First-principles data

## CrNi₅ (Cmmm, orthorhombic)
SOGGA results
conventional cell volume: 124.6 Å³
number of atoms in the cell: 12

## InAl₆ (C2/m, monoclinic)
PET-OMat-S (machine-learned potential) results
cell volume V (Z = 2): 255.4 Å³

## ScHfCu₂ (P4/mmm, tetragonal)
PET-OMat-S (machine-learned potential) results
conventional cell volume: 68.53 Å³
number of formula units Z: 1
volume per atom: 17.13 Å³

## LaBaO₂Br (I4mm, tetragonal)
SevenNet-l3i5+D3(BJ) (machine-learned potential) results
unit-cell volume: 241.7 Å³
number of formula units Z: 2

## Cr2Ir (Cmcm)
r2SCAN results
cell volume V (Z = 4): 150.4 Å³
volume per atom: 12.53 Å³

## ScBi₃O₄Se₂ (Amm2, orthorhombic)
MACE-MPA-0 (machine-learned potential) results
unit-cell volume: 368.3 Å³
number of atoms in the cell: 20

## B2NSb (Cm)
r2SCAN results
unit cell volume: 101.6 Å³
number of formula units Z: 2

## Li₄BiGaO₆ (C2, monoclinic)
r2SCAN results
volume of the conventional unit cell: 232.6 Å³
number of formula units Z: 2
volume per atom: 9.690 Å³

## Pb₂Sc₅Zr₂N₆ (P6₃/mmc, hexagonal)
r2SCAN+rVV10 results
unit-cell volume (30 atoms): 428.1 Å³

## L12 Pt₃In
vdW-DF3-opt1 results
unit cell volume: 64.36 Å³
number of formula units Z: 1

## AuCuSb₂ (P-3m1, trigonal)
PBE results
unit cell volume: 90.12 Å³
number of formula units Z: 1

## Bi2Ni9S8 (P4/mmm)
r2SCAN+rVV10 results
unit cell volume (19 atoms): 282.5 Å³

## RbGdCuS₃ (Cmcm, orthorhombic)
r2SCAN+rVV10 results
unit-cell volume: 593.5 Å³
number of formula units Z: 4
volume per atom: 24.73 Å³

## MgGe₂O₅ (Cmcm, orthorhombic)
MACE-MPA-0 (machine-learned potential) results
cell volume: 353.9 Å³
number of formula units Z: 4

## D019 Ti₃Ga
PBEsol results
conventional cell volume (Z = 2): 125.4 Å³

## Ag₂GeO₃ (silver metagermanate) (P2₁2₁2₁, orthorhombic)
optPBE-vdW results
volume of the conventional unit cell (24 atoms): 359.4 Å³

## ZrAs2Se5 (C2/m)
r2SCAN+rVV10 results
unit cell volume (16 atoms): 402.4 Å³
volume per atom: 25.15 Å³

## rock-salt rubidium bromide (Fm-3m, cubic)
MACE-MPA-0 (a learned potential that was trained on PBE), at its own relaxed structure and not DFT's results
unit cell volume: 343.1 Å³
number of atoms in the cell: 8
volume per atom: 42.89 Å³

## MgCd3Te4 (Amm2)
r2SCAN+SOC results
unit-cell volume: 558.0 Å³
number of formula units Z: 2
volume per atom: 34.88 Å³

## InI (indium(I) iodide) (Fm-3m, cubic)
r2SCAN results
conventional cell volume: 339.4 Å³
number of formula units Z: 4

## laurite (ruthenium disulphide)
LDA results
unit cell volume (12 atoms): 171.0 Å³

## Ni₃Sn₄ (C2/m, monoclinic)
rev-vdW-DF2 results
volume of the conventional unit cell (Z = 2): 252.3 Å³

## La₂FeAlO₆ (I4/m, tetragonal)
PET-OMat-S (machine-learned potential) results
unit cell volume (20 atoms): 229.7 Å³

## La₂GeI₂ (C2/m, monoclinic)
LDA results
unit cell volume (Z = 2): 354.5 Å³

## Nb₂Mo₃ (R-3m, rhombohedral)
BLYP results
volume of the unit cell (hexagonal axes, 15 atoms): 259.5 Å³

## As₂Se₂S (Pnma, orthorhombic)
r2SCAN+D4 results
volume of the unit cell: 491.6 Å³
number of formula units Z: 4

## CuSiNS (R3m, rhombohedral)
r2SCAN results
volume of the conventional unit cell (hexagonal axes): 233.9 Å³
number of atoms in the cell: 12
volume per atom: 19.50 Å³

## Rb₂Mo₃O₉(SeO₃) (R3m, rhombohedral)
r2SCAN results
volume of the conventional unit cell (hexagonal axes): 1656 Å³
number of formula units Z: 6

## CuGe₂P₃ (Cm, monoclinic)
vdW-DF2 results
cell volume: 259.3 Å³
number of formula units Z: 2
volume per atom: 21.60 Å³

## Ca2CoO3 (P-3m1)
rigid-ion Morse (force field) results
cell volume V: 73.60 Å³
number of formula units Z: 1
volume per atom: 12.27 Å³

## YRhGe (Pnma, orthorhombic)
r2SCAN results
conventional cell volume (Z = 4): 224.4 Å³

## CsKSe (P4₂/mmc, tetragonal)
r2SCAN results
unit cell volume: 268.1 Å³
number of atoms in the cell: 6
volume per atom: 44.69 Å³